[DFT-r2SCAN] Ra2CeIrO6 (space group Fm-3m): calculated total gap width in the non-metallic spin channel = 1.21 eV
[DFT-r2SCAN] Ba7Sc(BO3)6 (space group R-3): calculated total gap width in the non-metallic spin channel = 5.05 eV
[r²SCAN+U] La₂Mn₃O₉Sr (space group P3̄c1, trigonal): calculated total gap width in the non-metallic spin channel = 3.65 eV
[r²SCAN+U] BaCu2RhF8 (space group C2/m): calculated total gap width in the non-metallic spin channel = 2.56 eV